According to r²SCAN, Mg2InSn2 [P4/mbm] has an energy above the ground-state hull of 137 meV/atom, an E_coh per atom of 2.49 eV/atom, a DOS at EF of 0.34 per eV per atom, a Sommerfeld parameter γ from the bare DOS at EF of 3.95 mJ/(mol K²), a mass density of 5.31 g/cc and an energy of formation including the spin-orbit interaction of -0.019 eV/atom.

At the r²SCAN level, Rb2Cm3O6 [C2/m, no. 12] shows an energy above the ground-state hull of 42 meV/atom, an E_coh per atom of 5.49 eV/atom, a DOS at EF of 0.69 per eV per atom, a Sommerfeld parameter γ from the bare DOS at EF of 1.97 ×10⁻⁴ k_B/K per atom, a mass density of 7.69 g/cc and a total magnetization of 20 μB per formula unit.

At the r²SCAN level, sodium aluminum germanide (NaAlGe) [P4/nmm, no. 129] shows an energy above the ground-state hull of 0.0 meV/atom, an E_coh per atom of 3.11 eV/atom, a DOS at EF of 0.10 per eV per atom, a Sommerfeld parameter γ from the bare DOS at EF of 0.72 mJ/(mol K²) and a mass density of 3.22 g/cc. Measurements on it find a Sommerfeld coefficient of 0.441 mJ/(mol K²) (heat capacity).

At the r²SCAN level, EuMgCdTl [F-43m] shows an energy above the ground-state hull of 0.0 meV/atom, an E_coh per atom of 2.12 eV/atom, a DOS at EF of 0.40 per eV per atom, a Sommerfeld parameter γ from the bare DOS at EF of 3.76 mJ/(mol K²), a mass density of 7.97 g/cc and an energy of formation including the spin-orbit interaction of -0.381 eV/atom.